Calculated properties

When melt-quenched amorphous 37.1Al2O3–57.1TiO2–5.7Sc2O3 (mol%) is calculated with r²SCAN (remark: a learned potential made the glass), the static dielectric constant is 16.511.